Calculated properties

When NiSnO3 (R-3) is calculated with r2SCAN+U and HSE06, the ε_inf is 4.20, the lattice contribution to the static dielectric constant is 5.83, the optical index n is 2.05, the Δn is 0.035, the reflectance in the transparent region below the gap is 0.118 and the optical polarizability is 6.88 Å³ per formula unit.